Calculated properties

Crystal & Symmetry & System & Functional & Remark & Result & experimental value \\
\hline
Al7N2P2As3 & Cm & on the lattice of Ga7N2P2As3 & r²SCAN & doubtful & electron effective mass 0.42 electron masses & - \\
Sn3IrS8 & C2/m & at 300 K & r²SCAN+rVV10 & - & frequency below which heat is carried (50%) 49 cm-1; frequency below which heat is carried (90%) 108 cm-1 & - \\
ordered InSi0.5Ge0.5S3 & Cm & - & SG4 & - & electron effective mass 0.39 electron masses & - \\
cotunnite-type CaF2 & - & magnesium atom occupying a calcium lattice site (MgCa) & r²SCAN with HSE06 band edges & further charges may be stable & zero phonon line (electron capture at charge +1) 7.82 eV; relaxation energy (electron capture at charge +1) 2.85 eV; mean phonon energy (electron capture at charge +1) 53 meV; lower bound on the Huang Rhys factor (electron capture at charge +1) 53.2; classical barrier to nonradiative capture (electron capture at charge +1) 2.18 eV; emission peak if radiative (electron capture at charge +1) 4.98 eV & - \\
La2EuSi2 & P4/mbm & - & r²SCAN & - & states at the Fermi level per eV per atom of its element (La 5d) 0.80; states at the Fermi level per eV per atom of its element (La 4f) 0.060; states at the Fermi level per eV per atom of its element (Eu 5d) 0.63; states at the Fermi level per eV per atom of its element (Eu 4f) 0.46; states at the Fermi level per eV per atom of its element (Si 3p) 0.17 & - \\
NaRaPS4 & P21/m & - & r²SCAN+rVV10 & - & volume 28 Å³ per atom & - \\
Hg3BeS4 & I-42m & at 300 K & r²SCAN & - & lattice thermal conductivity (a) 0.65 W/(m K); lattice thermal conductivity (b) 0.65 W/(m K); lattice thermal conductivity (c) 0.54 W/(m K) & - \\
BiInTe2 & R3m & promethium atom occupying a bismuth lattice site (PmBi), in the growth that favours it most & r²SCAN+rVV10 with HSE06 band edges & The perfect crystal gains by a distortion that a defect or a carrier set off in another calculation, so it is probably unstable at 0 K, and these numbers are for the undistorted form & formation energy with Fermi level at valence band top (charge 0) 0.05 eV & - \\
Bi2GaAsTe6 & R3 & - & r²SCAN+rVV10 & - & magnetic moment 0.0 μB per atom & - \\
CaBr2·4H2O & P-1 & - & r²SCAN+rVV10 & - & electron density of states mass 0.38 m_e; effective density of conduction states at 300 K 6e+18 per cm³; distance to the next conduction band 1.31 eV; hole mass 2.4 m_e; hole density of states mass 4.5 m_e; effective density of valence states at 300 K 2.4e+20 per cm³ & - \\
hcp Co & P63/mmc & - & r²SCAN & - & bulk modulus 231 GPa & bulk modulus 191.4 GPa (300 K) \\
SiTe & Cmc21 & at 600 K & r²SCAN+rVV10 & - & median free path (heat carriers) 11 nm; median speed (heat carriers) 2.1 km/s; median lifetime (heat carriers) 6.6 ps & - \\
VCl3 & P-31m & ultrathin sheet, 1 layer & HSE06+D3 & - & cleavage energy 0.2 J/m² & - \\
TiS & I41md & - & CHGNet 0.3.0 (machine-learned potential) & without LO-TO splitting & highest zone-center phonon 283 cm⁻¹ & - \\
ordered SrMg0.5Zn1.5Ga2 & P-4m2 & - & r²SCAN & - & interband ε2 (3 eV) 13; interband ε2 (5 eV) 4.5 & - \\
Ti4Co7Sn6 & R-3m & - & r²SCAN & - & volume 16 Å³ per atom & - \\
NiAs-type CrSe & P63/mmc & - & r²SCAN + spin-orbit coupling & - & magnetic anisotropy constant 0.22 MJ/m³; magnetic anisotropy energy 0.052 meV per magnetic atom; magnetic anisotropy field 0.45 T; magnetic hardness parameter 0.43; bound on the energy product 272 kJ/m³; spin magnetisation 1.21 T & - \\
KCdMnBr5 & C2/c & - & r²SCAN+U+rVV10 shifted to the HSE06 gap & - & refractive index at 589 nm (nearly perpendicular to the bc plane) 1.86; refractive index at 589 nm (along b) 1.88; refractive index at 589 nm (at 8° from c) 1.91 & - \\
Yb7Ni4InGe12 & P4/m & - & r²SCAN & - & states at the Fermi level per eV per atom of its element (Yb 5d) 0.42; states at the Fermi level per eV per atom of its element (Yb 4f) 1.50; states at the Fermi level per eV per atom of its element (Ni 3d) 0.49; states at the Fermi level per eV per atom of its element (In 5s) 0.032; states at the Fermi level per eV per atom of its element (In 5p) 0.21; states at the Fermi level per eV per atom of its element (Ge 4s) 0.040 & - \\
ullmannite-type IrBiTe & - & - & GGA-PBEsol & without LO-TO splitting & highest zone-center phonon 188 cm⁻¹ & - \\
Be2TeS & Pna21 & - & r²SCAN+rVV10 & - & density 4.08 g/cm³; energy above competing phases 69 meV/atom; cohesive energy 4.12 eV/atom & - \\
MnCo5Tl6 & Cmmm & - & PET-OMat-S (machine-learned potential) & - & lowest optical phonon at the zone centre (negative if imaginary) 41.23 cm⁻¹ & - \\
BaSn2O3 & Imma & - & r²SCAN shifted to the HSE06 gap & - & theoretical onset above band gap 0.18 eV; onset of direct absorption at 10 per μm 2.70 eV; direct absorption at 589 nm 6.9 per μm; efficiency of an ideal solar cell 0.5 μm thick by direct absorption 26.9 % & - \\
AlGeTe & R-3m & - & r²SCAN+D4 & - & bulk modulus 30 GPa & - \\